Computed values

According to r2SCAN meta-GGA, Sr2HoNbO6 (P21/c) has an average net Bader charge per Sr atom of 1.62 e, an average net Bader charge per Ho atom of 2.16 e, an average net Bader charge per Nb atom of 2.87 e and an average net Bader charge per O atom of -1.38 e.
According to r2SCAN meta-GGA, Sc5Mg2Pd2Au (No. 127) has an average net Bader charge per Sc atom of 1.40 e, an average net Bader charge per Mg atom of 0.62 e, an average net Bader charge per Pd atom of -2.85 e and an average net Bader charge per Au atom of -2.52 e.
At the r2SCAN meta-GGA level, NbRuRhZn (No. 216) shows an average net Bader charge per Nb atom of 1.39 e, an average net Bader charge per Ru atom of -0.76 e, an average net Bader charge per Rh atom of -0.89 e and an average net Bader charge per Zn atom of 0.26 e.
At the r2SCAN meta-GGA level, BaNiS2 (P4/nmm) shows an average net Bader charge per Ba atom of 1.48 e, an average net Bader charge per Ni atom of 0.68 e and an average net Bader charge per S atom of -1.08 e.
At the r2SCAN meta-GGA level, VPd9Ga2 (No. 123) shows an average net Bader charge per V atom of 1.31 e, an average net Bader charge per Pd atom of -0.29 e and an average net Bader charge per Ga atom of 0.67 e.
According to r2SCAN meta-GGA, La4Mg3Ni (No. 123) has an average net Bader charge per La atom of 0.77 e, an average net Bader charge per Mg atom of -0.52 e and an average net Bader charge per Ni atom of -1.52 e.
At the r2SCAN+rVV10 level, MgMnTe4 (No. 14) shows an average net Bader charge per Mg atom of 1.62 e, an average net Bader charge per Mn atom of 0.99 e and an average net Bader charge per Te atom of -0.65 e.
At the r2SCAN meta-GGA level, monoclinic zirconium fluoride shows an average net Bader charge per Zr atom of 2.95 e and an average net Bader charge per F atom of -0.74 e.